DFT results

compound, space group, functional, result
zirconium(IV) nitride, "R-3m, no. 166", r2SCAN, high-frequency edge of the phonon DOS 788 cm-1; zone-center wavenumber νLO of the highest longitudinal mode 773 cm-1; phonon band center 370 cm-1; equivalent Debye temperature for the first phonon frequency moment 710 K; largest gap in the phonon spectrum 0 cm-1; zero-point energy correction 68.8 meV/atom
La₄N₂S₃, "C2/c, no. 15", r2SCAN, high-frequency edge of the phonon DOS 544 cm-1; zone-center wavenumber νLO of the highest longitudinal mode 542 cm-1; phonon band center 210 cm-1; equivalent Debye temperature for the first phonon frequency moment 402 K; largest gap in the phonon spectrum 27 cm-1; zero-point energy correction 39.0 meV/atom
ZnCoTi(PO4)3, R3c, r2SCAN+U, high-frequency edge of the phonon DOS 1242 cm-1; zone-center wavenumber νLO of the highest longitudinal mode 1241 cm-1; phonon band center 481 cm-1; equivalent Debye temperature for the first phonon frequency moment 923 K; largest gap in the phonon spectrum 232 cm-1; zero-point energy correction 89.5 meV/atom
Ag₂Zn(CO₃)₂, "R-3, no. 148", r2SCAN, high-frequency edge of the phonon DOS 1514 cm-1; zone-center wavenumber νLO of the highest longitudinal mode 1514 cm-1; phonon band center 477 cm-1; equivalent Debye temperature for the first phonon frequency moment 916 K; largest gap in the phonon spectrum 344 cm-1; zero-point energy correction 88.8 meV/atom
Bi2MgO4, C2/m, r2SCAN, high-frequency edge of the phonon DOS 616 cm-1; zone-center wavenumber νLO of the highest longitudinal mode 616 cm-1; phonon band center 290 cm-1; equivalent Debye temperature for the first phonon frequency moment 556 K; largest gap in the phonon spectrum 0 cm-1; zero-point energy correction 53.9 meV/atom
YPtIn, "P-62m, no. 189", r2SCAN, high-frequency edge of the phonon DOS 185 cm-1; phonon band center 113 cm-1; equivalent Debye temperature for the first phonon frequency moment 216 K; largest gap in the phonon spectrum 0 cm-1; zero-point energy correction 20.9 meV/atom; mass-specific isochoric heat capacity at 298 K 0.183 J/g·K
Rb₂RhF₆, "P-3m1, no. 164", r2SCAN, high-frequency edge of the phonon DOS 626 cm-1; zone-center wavenumber νLO of the highest longitudinal mode 625 cm-1; phonon band center 232 cm-1; equivalent Debye temperature for the first phonon frequency moment 444 K; largest gap in the phonon spectrum 123 cm-1; zero-point energy correction 43.1 meV/atom
α-SrGe(PO₄)₂, -, r2SCAN, high-frequency edge of the phonon DOS 1231 cm-1; zone-center wavenumber νLO of the highest longitudinal mode 1231 cm-1; phonon band center 499 cm-1; equivalent Debye temperature for the first phonon frequency moment 958 K; largest gap in the phonon spectrum 223 cm-1; zero-point energy correction 92.8 meV/atom